DFT results

* rhombohedral Cd$_4$Te$_3$Se (R3m), antisite tellurium on the selenium sublattice, defect formation energy minimized over growth conditions: r²SCAN+rVV10 with HSE06 band edges (remark: Its formation energy is below zero at every Fermi level, so either the crystal takes up this defect in bulk, or a competing phase that would limit it isn't listed) ΔE$_f$(q = 0) with the Fermi energy at the VBM -0.11 eV
* monoclinic WBaTeO$_5$F$_2$ (P2$_1$/c), hydrogen in an interstitial position, defect formation energy minimized over growth conditions: r²SCAN with HSE06 band edges ΔE$_f$(q = +1) with the Fermi energy at the VBM -1.96 eV, ΔE$_f$(q = 0) with the Fermi energy at the VBM 1.61 eV, ΔE$_f$(q = -1) with the Fermi energy at the VBM 5.44 eV
* rhombohedral GaInZnO$_4$ (R3m), fluorine in an interstitial position, defect formation energy minimized over growth conditions: r²SCAN with HSE06 band edges (remark: further charges may be stable) ΔE$_f$(q = 0) with the Fermi energy at the VBM 3.28 eV, ΔE$_f$(q = -1) with the Fermi energy at the VBM 4.32 eV
* rhombohedral MoTeO$_6$ (R$\bar{3}$), antimony at the tellurium position, atomic chemical potentials pinned by the products of host decomposition: r²SCAN with HSE06 band edges ΔE$_f$(q = +2) with the Fermi energy at the VBM -0.24 eV, ΔE$_f$(q = -1) with the Fermi energy at the VBM 2.49 eV